- Mg3Li2Au (space group No. 164): PBE+D3 volume of the conventional unit cell (Z = 1) 106.6 Å³
- La2Rh2Pd (space group Immm): r2SCAN volume of the conventional unit cell (10 atoms) 216.0 Å³
- YMo6Se8 (space group R-3): r2SCAN volume of the conventional unit cell (hexagonal axes, 45 atoms) 927.0 Å³
- MoAs (space group P63/mmc): PBE volume of the conventional unit cell (4 atoms) 65.37 Å³
- ZnWO4 (space group P2/c): r2SCAN volume of the conventional unit cell 131.6 Å³, number of formula units Z 2
- fcc Ca (space group Fm-3m): SevenNet-0 (machine-learned potential) volume of the conventional unit cell 168.7 Å³, number of atoms in the cell 4, volume per atom 42.17 Å³
- Al5NP4 (space group No. 44): GFN1-xTB (tight binding) volume of the conventional unit cell 390.8 Å³, number of formula units Z 2, volume per atom 19.54 Å³
- Li4BO2I3 (space group P21): PBE volume of the conventional unit cell 539.6 Å³, number of atoms in the cell 20
- Ca2MgTe3 (space group Cmc21): r²SCAN+rVV10 volume of the conventional unit cell 1442 Å³, number of atoms in the cell 48, volume per atom 30.04 Å³
- InCuSn2 (space group No. 51): SevenNet-l3i5 (machine-learned potential) volume of the conventional unit cell (8 atoms) 199.3 Å³, volume per atom 24.91 Å³
- Zr2TiCu (space group P4/mmm): r²SCAN+rVV10 volume of the conventional unit cell 74.15 Å³, number of formula units Z 1, volume per atom 18.54 Å³
- Y4ZnGa3 (space group No. 44): PET-OMAD-S (machine-learned potential) volume of the conventional unit cell (Z = 2) 369.1 Å³